Calculated properties

Within r²SCAN, L12 AgCu3 (Pm-3m) is found to have a volume of the unit cell of 51.92 Å³ and a number of atoms in the cell of 4. lithium disilicate (C2221, No. 20) was studied in r²SCAN, where its volume of the conventional unit cell equals 384.1 Å³ and its number of formula units Z equals 4.